r²SCAN run on ZnTiSb2O6 (P1, no. 1) finished: electron mass 26° off the [110] direction = 1.5 mₑ, electron mass 13° off the [1−10] direction = 2.2 mₑ, effective electron mass at 15° to the c direction = 4.3 mₑ
r²SCAN run on potassium dichloroiodate(I) (C2/c, no. 15), (001)-oriented surface, 4.3 Å thick film finished: conduction band minimum below the vacuum level = 3.70 eV
r²SCAN run on HfMo2Mn9 (Cm, no. 8) finished: DOS at the Fermi level (SOC included) = 0.69 per eV per atom
GGA-PBEsol run on InSbO2 (R-3m) finished: elastic constant C13 = 73.17 GPa, elastic constant C33 = 302.6 GPa, elastic constant C44 = 25.26 GPa, Poisson's ratio νH in the Hill approximation = 0.340, longitudinal acoustic velocity (polycrystalline average) = 5.118 km/s, vt (polycrystal) = 2.522 km/s
r2SCAN+rVV10 run on VS3 (P21/m) finished: average phonon frequency of the V atoms = 261 cm-1, average phonon frequency of the S atoms = 267 cm-1
DD-RSH-CAM run on HfSiO4 (I41/amd), B on O's site (remark: further charges may be stable) finished: luminescence band width at 300 K for capture of a hole by the defect with charge 0 = 0.94 eV
MS-PBEl run on VZn3Cu2 (P4/mmm, no. 123) finished: mean atomic volume = 12.8 Å³ per atom
HSE06+D3 run on ruthenium(VIII) oxide (C2/c, no. 15), external pressure of 1.5 GPa finished: computed direct gap Eg,dir = 3.808 eV
HSE run on yttrium niobate (Cmmm, no. 65) finished: calculated density = 5.178 g/cm^3, average nearest-neighbour interatomic distance = 2.013 Å, length of lattice vector a = 6.881 Å, unit-cell parameter b = 7.118 Å, unit-cell parameter c = 3.219 Å, average distance from the Y site to its 6 nearest neighbors = 2.239 Å; vs experiment: YNbO4 (C2/c): density = 5.52 g/cm³
r²SCAN run on Ca3Pt3Al8 (C2/m, no. 12) finished: elastic tensor component C46 = -9.8 GPa
r²SCAN run on Sc3AlN (Pm-3m) finished: mean atomic volume = 17.1 Å³ per atom
r²SCAN run on Ni13Zn3 (Amm2, no. 38) finished: shear modulus of elasticity = 83 GPa, tensile modulus = 219 GPa
r2SCAN shifted to the HSE06 gap run on Li2MgGeSe4 (Pmn21) finished: long-wavelength refractive index = 2.22, electronic part of the relative permittivity (εel) = 4.92, refractive index n (λ = 589 nm) = 2.34, birefringence Δn at long wavelengths = 0.017, birefringence at a wavelength of 589 nm = 0.016, constringence = 12
r2SCAN+U run on V2MoF8 (C2/m, no. 12) finished: per-axis rms displacement of V atoms from equilibrium at 0 K = 0.041 Å, per-axis rms displacement of Mo atoms from equilibrium at 0 K = 0.036 Å, per-axis rms displacement of F atoms from equilibrium at 0 K = 0.064 Å
r2SCAN+SOC run on TeS (P1, no. 1) (remark: The undoped crystal's own electrons and holes change the coefficient by 10 μV/K or more up to 10¹⁸ per cm³ at 900 K, and the second set's often at heavier doping and lower temperature too. Those values hang on the gap, and on giving electrons and holes the same relaxation time. r2SCAN usually makes a gap too narrow. HSE06 gives these bands a gap of 1.33 eV) finished: undoped thermopower at 600 K with ∇T along the direction of best electrical conduction = 598 μV/K, undoped thermopower at 900 K with ∇T along the direction of best electrical conduction = 454 μV/K, undoped Seebeck coefficient along the second-best conducting direction at 600 K = 142 μV/K, undoped Seebeck coefficient along the second-best conducting direction at 900 K = 102 μV/K, S (undoped, third-best conducting axis, 600 K) = -157 μV/K
r²SCAN run on LuCuAl (P-62m, no. 189) finished: unscreened free-carrier plasma energy ħω_p = 4.43 eV, lowest principal unscreened plasma frequency = 4.07 eV, energy of the lowest-lying plasmon = 15.01 eV, localized surface plasmon resonance quality factor −ε1/ε2 at 633 nm = 0.14, absorptance averaged over the solar spectrum in the opaque limit = 40 %, VLT (10 nm film) = 25 %
HSE run on SrCa2GeI2 (C2/m, no. 12) finished: computed min. direct gap = 0.31 eV
r2SCAN+U run on Ga2V2O7 (C2/c), at 300 K finished: phonon frequency at 50% of cumulative κ_lat (grain size 100 nm) = 78 cm-1, phonon frequency at 90% of cumulative κ_lat (grain size 100 nm) = 320 cm-1
r2SCAN+U run on NiAlO(AsO4) (P-1, no. 2) finished: calculated density = 4.85 g/cm^3
r2SCAN+rVV10 run on Ca2Sc2Bi2S (I4/mmm, no. 139) finished: calcium electric field gradient (Vzz) = -2.34 ×10²¹ V/m², asymmetry parameter η of the Ca EFG tensor = 0.00, magnitude of CQ(Ca) = 2.31 MHz, position of the highest-frequency peak in the calcium NQR spectrum = 0.495 MHz, scandium electric field gradient (Vzz) = -6.57 ×10²¹ V/m², asymmetry parameter η of the Sc EFG tensor = 0.37
r2SCAN, with independent particles run on MnPd19 (P4/mmm, no. 123) finished: extinction coefficient k of the film at 193 nm = 1.52, refractive index n of the film at 193 nm = 0.89
r²SCAN run on Ni4As3Se5 (R3, no. 146) finished: d ln μ/d ln V of the magnetic moment μ = 5.94, bulk modulus under hydrostatic loading = 90.9 GPa
r²SCAN run on Ta4NbSn (C2/m) finished: number of 5d electrons per tantalum atom in filled states = 4.0, occupied Ta 5d band center relative to the Fermi level = -2.17 eV, number of 4d electrons per niobium atom in filled states = 4.4, occupied Nb 4d band center relative to the Fermi level = -2.03 eV, number of 5s electrons per tin atom in filled states = 1.2, occupied Sn 5s band center relative to the Fermi level = -8.72 eV
phonons at Γ and the response to a field (r2SCAN+rVV10) run on chalcopyrite copper aluminum telluride, temperature: 600, carriers: electrons, doping: 19 finished: static dielectric constant εs (AMSET input) = 10.1, effective energy of the polar optical phonons = 36 meV